Calculations on Cs2AgVS4 (space group Fddd) with DFT (r2SCAN) yield a cell volume V of 2025 Å³ and a number of atoms in the cell of 64.

Calculations on vanadium dioxide(R) with DFT (r2SCAN) yield a cell volume V (6 atoms) of 58.57 Å³ and a volume per atom of 9.762 Å³.

Calculations on BiTi2Sb (space group P2_1, no. 4) with DFT (r2SCAN) yield a conventional cell volume (Z = 2) of 164.7 Å³.

Calculations on niobium(IV) carbide (space group P-6m2, no. 187) with DFT (r2SCAN) yield a unit cell volume (Z = 1) of 23.19 Å³.

Calculations on AgCu7 (space group P-6m2, no. 187) with SevenNet-0 (machine-learned potential) yield a unit cell volume of 100.8 Å³ and a number of formula units Z of 1.

With DFT-PBEsol, we obtain for Ga2CoGd (space group Cmmm, no. 65) a conventional cell volume (16 atoms) of 281.1 Å³.

With r2SCAN+rVV10, we obtain for HfNi4As4 (space group Pm) a volume of the unit cell (Z = 2) of 260.8 Å³.

Calculations on Rb2Te (space group P4/nmm) with PET-OMAD-S (machine-learned potential) yield a unit-cell volume of 274.9 Å³ and a number of formula units Z of 2.

With rVV10, we obtain for C10H8Cl2AuI2N2 (space group P-1, no. 2) a cell volume (25 atoms) of 345.1 Å³.

Calculations on CsCl-type AlIr with vdW-DF-cx yield a cell volume V (Z = 1) of 27.16 Å³.

Calculations on WAs (space group I41md) with MACE-MPA-0 (machine-learned potential) yield a unit cell volume (8 atoms) of 128.2 Å³.

Calculations on Ga4Al3P2As5 (space group R3m) with DFT (r2SCAN) yield a unit cell volume (hexagonal axes, Z = 3) of 928.2 Å³ and a volume per atom of 22.10 Å³.

Calculations on NiAs-type VP (space group P63/mmc) with DFT-PBE yield a unit-cell volume of 53.48 Å³ and a number of atoms in the cell of 4.

Calculations on PdRuP4 (space group P2_1, no. 4) with r2SCAN+rVV10 yield a volume of the conventional unit cell of 184.3 Å³, a number of formula units Z of 2 and a volume per atom of 15.36 Å³.

Calculations on O3-NaScO2 (space group R-3m) with DFT (r2SCAN) yield a volume of the conventional unit cell (hexagonal axes, Z = 3) of 139.2 Å³.

Calculations on Sn4FeMn (space group I422, no. 97) with DFT-PBE yield a unit cell volume (12 atoms) of 235.0 Å³.